Calculated properties

lithium zinc bromide (P-42m) | r2SCAN | lowest q = 0 optical phonon frequency ν_opt (minus sign if imaginary) 60.38 cm⁻¹ | average high-frequency dielectric constant 2.929 | long-wavelength index of refraction (isotropic average) 1.711 | birefringence n_∥ − n_⊥ relative to the optic axis 0.007
Al2Ga2N3P (P3m1), (0001) biaxial strain, ε = +0.8% | PET-OMat-S (machine-learned potential) | lowest q = 0 optical phonon frequency ν_opt (minus sign if imaginary) 78.61 cm⁻¹
scandium(III) selenide (R-3) | r2SCAN | lowest q = 0 optical phonon frequency ν_opt (minus sign if imaginary) 97.66 cm⁻¹ | average κ_L at 300 K 4.308 W/m-K | lattice contribution to the thermal conductivity normal to the c axis at 300 K 4.749 W/m-K | lattice thermal conductivity parallel to c (300 K) 3.424 W/m-K | orientation-averaged phonon thermal conductivity at 300 K for isotopically pure material 4.367 W/m-K
Al3As3In2Sb2 (R3m) | PET-OMat-S (machine-learned potential) | lowest q = 0 optical phonon frequency ν_opt (minus sign if imaginary) 28.76 cm⁻¹
diplatinum silicide (I4/mmm) | HSE12 | lowest q = 0 optical phonon frequency ν_opt (minus sign if imaginary) 143.2 cm⁻¹
AgCdCuS4Si (I-4) | r2SCAN | lowest q = 0 optical phonon frequency ν_opt (minus sign if imaginary) 45.72 cm⁻¹
CdHg2Zn2S5 (R3m) | r2SCAN | lowest q = 0 optical phonon frequency ν_opt (minus sign if imaginary) 20.56 cm⁻¹ | lattice contribution to the thermal conductivity normal to the c axis at 300 K 1.896 W/m-K
Cd3Mg2S3Te2 (R3m), +0.8% uniaxial strain parallel to [11-20] | PET-OMat-S+D3(BJ) (machine-learned potential) | lowest q = 0 optical phonon frequency ν_opt (minus sign if imaginary) 21.12 cm⁻¹
AlCaNi3Zn (P2/m), -0.5% uniaxial strain parallel to [100] | PET-OMat-S (machine-learned potential) | lowest q = 0 optical phonon frequency ν_opt (minus sign if imaginary) 118.2 cm⁻¹
Ge4VW (C2/m) | PBEsol | lowest q = 0 optical phonon frequency ν_opt (minus sign if imaginary) 141.2 cm⁻¹
Au2CdS4Si (I-42m) | r2SCAN | lowest q = 0 optical phonon frequency ν_opt (minus sign if imaginary) -48.44 cm⁻¹
Ag2SSnTe2 (P3m1) | MACE-MPA-0 (machine-learned potential) | lowest q = 0 optical phonon frequency ν_opt (minus sign if imaginary) 14.53 cm⁻¹
silver lanthanum molybdate (I-4), under 10 GPa | r2SCAN | lowest q = 0 optical phonon frequency ν_opt (minus sign if imaginary) 78.89 cm⁻¹ | average high-frequency dielectric constant 5.028 | long-wavelength index of refraction (isotropic average) 2.242 | birefringence n_∥ − n_⊥ relative to the optic axis -0.052
Al2GaMn (I4/mmm) | HISS (remark: doubtful) | lowest q = 0 optical phonon frequency ν_opt (minus sign if imaginary) 132.0 cm⁻¹
MnO6SnSr2 (I4/m), with the lattice vectors of Sr2TiSnO6 | PET-OMat-S (machine-learned potential) | lowest q = 0 optical phonon frequency ν_opt (minus sign if imaginary) -59.28 cm⁻¹
Rh4Sr3Zn2 (C2/m) | PET-OMAD-S (machine-learned potential) | lowest q = 0 optical phonon frequency ν_opt (minus sign if imaginary) 62.25 cm⁻¹
AlGaLi2Se4 (I-4) | PBEsol | lowest q = 0 optical phonon frequency ν_opt (minus sign if imaginary) 69.30 cm⁻¹ | average high-frequency dielectric constant 5.550 | long-wavelength index of refraction (isotropic average) 2.356 | birefringence n_∥ − n_⊥ relative to the optic axis 0.075
AsNb4P3 (C2), biaxially strained by +1.5% in the (001) plane, cell otherwise fixed | PBEsol | lowest q = 0 optical phonon frequency ν_opt (minus sign if imaginary) 143.3 cm⁻¹
Ba2LaO6Ru (R-3), (0001) biaxial strain, ε = -0.75% | HSE06 (remark: not the ground state) | lowest q = 0 optical phonon frequency ν_opt (minus sign if imaginary) -26.27 cm⁻¹
Y6AlGaSe4 (C2/m), +0.5% biaxial strain in the (001) plane | PET-OMAD-S (machine-learned potential) | lowest q = 0 optical phonon frequency ν_opt (minus sign if imaginary) 65.25 cm⁻¹
InNi3Se2Sn (R-3m) | PBEsol | lowest q = 0 optical phonon frequency ν_opt (minus sign if imaginary) 84.50 cm⁻¹ | ab-plane electron-phonon resistivity at 300 K 29.97 micro-ohm cm | 300 K lattice-scattering resistivity along c 67.89 micro-ohm cm | dimensionless electron–phonon coupling λ_el-ph 0.417 | electronic mean free path at T = 300 K 4.731 nm
HgMgS2 (P-4m2), -2% uniaxial strain parallel to [100] | PET-OMAD-S (machine-learned potential) | lowest q = 0 optical phonon frequency ν_opt (minus sign if imaginary) 50.13 cm⁻¹
HgSbS3 (Cmc21) | r2SCAN+D3(BJ) | lowest q = 0 optical phonon frequency ν_opt (minus sign if imaginary) -87.60 cm⁻¹
WC-type ZrS (P-6m2), +1% biaxial strain in the (10-10) plane | HSE06 | lowest q = 0 optical phonon frequency ν_opt (minus sign if imaginary) 307.4 cm⁻¹
In3S2Se2 (C2/m), (001) biaxial strain, ε = -4.5% | PET-OMat-S (machine-learned potential) | lowest q = 0 optical phonon frequency ν_opt (minus sign if imaginary) 52.50 cm⁻¹
GaNbO4 (I-4) | MACE-MPA-0+D3(BJ) (machine-learned potential) | lowest q = 0 optical phonon frequency ν_opt (minus sign if imaginary) 84.76 cm⁻¹
AlCuHg2Se4 (I-4) | r2SCAN | lowest q = 0 optical phonon frequency ν_opt (minus sign if imaginary) 29.20 cm⁻¹
Si3Sn (R3m) | PBEsol | lowest q = 0 optical phonon frequency ν_opt (minus sign if imaginary) 47.38 cm⁻¹
CdCu2Se3SnTe (Cm) | r2SCAN | lowest q = 0 optical phonon frequency ν_opt (minus sign if imaginary) 46.90 cm⁻¹
1T-platinum diselenide, +1.5% uniaxial strain parallel to [11-20] | r2SCAN+D3(BJ) | lowest q = 0 optical phonon frequency ν_opt (minus sign if imaginary) 172.4 cm⁻¹
AgP2Se2Tl3 (P-4m2) | r2SCAN | lowest q = 0 optical phonon frequency ν_opt (minus sign if imaginary) 25.14 cm⁻¹
AuAlS2 (C2/c) | PET-OMat-S (machine-learned potential) | lowest q = 0 optical phonon frequency ν_opt (minus sign if imaginary) 52.63 cm⁻¹